orthorhombic CuAl₂PN₄(0 1 0) slab (Pmn2₁); r²SCAN; surface energy γ 2.09 J m⁻²
Sc4TaN5 (C2/m), (31-2) surface; r²SCAN; surface energy γ 1.46 J m⁻²
tetragonal magnesium hafnium nitride (MgHfN₂) (I4₁/amd), (0 0 1) surface plane, top layer N, then MgHf; r²SCAN; surface energy γ 1.40 J m⁻²
SrMgCu4 (F-43m), (100) surface; r²SCAN; surface energy γ 0.84 J m⁻²
monoclinic cadmium zinc telluride (CdZn₂Te₃) (Cc), (2 2 1̄) surface plane; r²SCAN; surface energy γ 0.40 J m⁻²
D019 Ti₃In(101̄1) slab (P6₃/mmc), top layer 2 Ti, then TiIn; r²SCAN; surface energy γ 2.05 J m⁻²
orthorhombic HgCdPo₂(1 1 0) slab (Pnma); r²SCAN+rVV10 (remark: perhaps lowered by a distortion); surface energy γ 0.33 J m⁻²
wurtzite-derived Zn₃WN₄(1 1 0) slab; r²SCAN; surface energy γ 1.03 J m⁻²
orthorhombic intermetallic CsSnBi(2 1 0) slab (Pnma); r²SCAN; surface energy γ 0.15 J m⁻²
tetragonal intermetallic SrCu₂Ga₈(1 0 1) slab (I4/mmm); r²SCAN; surface energy γ 0.87 J m⁻²
monoclinic RbSbS₂(0 1 0) slab (C2/c); r²SCAN+rVV10; surface energy γ 0.24 J m⁻²
monoclinic palladium zinc antimonide (Pd₈Zn₂Sb) (C2/m), (1 1 0) surface plane, 7.7 Å thick film; vdW-DF-cx (remark: doubtful: it includes the strain energy of another functional's geometry); surface energy γ 1.91 J m⁻²
NiAs-type IrSn(213̄0) slab; r²SCAN; surface energy γ 1.56 J m⁻²
tetragonal zirconium telluride (Zr₃Te) (I4̄), (1 0 1) surface plane; r²SCAN; surface energy γ 1.27 J m⁻²
Ba2YFe3O8 (P4/mmm), (103) surface; r²SCAN; surface energy γ 1.12 J m⁻²
L12 MnNi₃(3 1 1) slab (Pm3̄m), 4.2 Å thick film; HSE (remark: doubtful: it includes the strain energy of another functional's geometry); surface energy γ 2.08 J m⁻²